Simulation summary

| formula | space group | method | result |
|---|---|---|---|
| Ni8Al2Si | I4/mmm | r2SCAN meta-GGA | volume of the conventional unit cell (22 atoms) 248.2 Å³; volume per atom 11.28 Å³ |
| SrZn2O3 | Immm | r2SCAN meta-GGA | cell volume V 147.7 Å³; number of formula units Z 2 |
| ScHBrI | R3m, rhombohedral | rVV10 | unit cell volume (hexagonal axes) 262.4 Å³; number of atoms in the cell 12; volume per atom 21.87 Å³ |
| CaAlGeN3 | Cc, monoclinic | r2SCAN meta-GGA | unit cell volume (Z = 4) 300.7 Å³ |
| Mg6InAl | P4/mmm, tetragonal | r2SCAN meta-GGA | unit-cell volume 171.5 Å³; number of atoms in the cell 8 |
| SrPtF6 | R-3 | r²SCAN0 | cell volume V (hexagonal axes, Z = 3) 385.2 Å³ |
| tetragonal dimolybdenum boride | I4/mcm, tetragonal | r2SCAN meta-GGA | cell volume 145.7 Å³; number of formula units Z 4 |
| TiV6Cr2 | C2/m, monoclinic | r2SCAN meta-GGA | unit cell volume (Z = 2) 239.8 Å³ |